First-principles data

Crystal; Symmetry; System; Method; Result
NbHfB4; Immm; -; Eliashberg theory (on r2SCAN's linear response, with PBEsol's spin-orbit correction); "Sommerfeld coefficient γ in r2SCAN, with any correction for spin-orbit coupling 4.80 mJ/(mol K²); superconducting temperature by anisotropic Eliashberg theory in r2SCAN, with any correction for spin-orbit coupling 0.7 K; electron-phonon coupling λ 0.40; superconducting temperature by isotropic Eliashberg theory in r2SCAN, with any correction for spin-orbit coupling 0.6 K; London penetration depth without defects in r2SCAN, with any correction for spin-orbit coupling 35 nm; coherence length without defects in r2SCAN, with any correction for spin-orbit coupling 1300 nm"
V4CAs3; P63/mmc; spin-orbit: if heavy; r2SCAN with the coupling to phonons; Sommerfeld coefficient γ in r2SCAN, with any correction for spin-orbit coupling 10.29 mJ/(mol K²)
Tc2VTi; P4/mmm; -; r2SCAN with the coupling to phonons; Sommerfeld coefficient γ in r2SCAN, with any correction for spin-orbit coupling 9.40 mJ/(mol K²)
Zr2Ge; I4/mcm; -; r2SCAN with the coupling to phonons; Sommerfeld coefficient γ in r2SCAN, with any correction for spin-orbit coupling 4.29 mJ/(mol K²)